First-principles data

formula & symmetry & experiment & functional & S_vib(50 K) [J/(mol K)] & S_vib(100 K) [J/(mol K)] & S_vib(200 K) [J/(mol K)] & S_vib(298 K) [J/(mol K)] & S_vib(600 K) [J/(mol K)] & S_vib(1000 K) [J/(mol K)] \\
\hline
Ba4InSbO8 & Cmmm, No. 65 & - & DFT-r2SCAN & 36 & 120 & 267 & 378 & 601 & 773 \\
Mg2NiO3 & P-3m1, No. 164 & - & r2SCAN+U & 1.2 & 11.4 & 50.4 & 90.6 & 180.0 & 253.2 \\
BaO2 & Pnma, No. 62 & BaO2 (I4/mmm): standard entropy = 93.1 J/(mol K) (298 K) & DFT-r2SCAN & 9.3 & 30.0 & 65.1 & 89.4 & 137.1 & 174.0 \\
Rb2CoO3 & Cmce, No. 64 & - & r2SCAN+U & 25.2 & 68.4 & 135.0 & 183.0 & 277.8 & 351.6 \\